DFT results

PBEsol gives AgAl3 (space group P4/mmm) a cell volume V (4 atoms) of 65.17 Å³.
HSE06 gives the yttrium zirconium arsenide YZrAs2 (space group C2/m, No. 12) a cell volume V of 175.8 Å³ and a number of formula units Z of 2.
HSE06 predicts that HfCoGa5 intermetallic (space group P4/mmm, No. 123) has a cell volume V (Z = 1) of 110.3 Å³.
vdW-DF-cx predicts that TiNb2S6 (space group P-3m1) has a cell volume V of 165.2 Å³ and a number of atoms in the cell of 9.
r2SCAN predicts that the lanthanum silver fluoride LaAg3F12 (space group R3, No. 146) has a cell volume V (hexagonal axes, Z = 3) of 748.8 Å³.
r2SCAN gives La5Pd5Cu2 intermetallic (space group C2/m, No. 12) a cell volume V (Z = 2) of 564.2 Å³.
PBEsol gives zinc blende indium phosphide a cell volume V (Z = 4) of 202.2 Å³.
WC predicts that LaIrZn intermetallic (space group P-6m2, No. 187) has a cell volume V (3 atoms) of 63.98 Å³.
r2SCAN predicts that LuAuAl intermetallic (space group Pnma, No. 62) has a cell volume V of 236.6 Å³ and a number of atoms in the cell of 12.
PBE predicts that the barium lead titanium oxide BaPbTi2O6 (space group R3m, No. 160) has a cell volume V (hexagonal axes) of 394.8 Å³, a number of atoms in the cell of 30 and a volume per atom of 13.16 Å³.
r²SCAN+rVV10 predicts that O5PtSe (space group P-1, No. 2) has a cell volume V (28 atoms) of 362.9 Å³.
r2SCAN gives NiPt6In intermetallic (space group P4/mmm, No. 123) a cell volume V of 121.9 Å³ and a number of atoms in the cell of 8.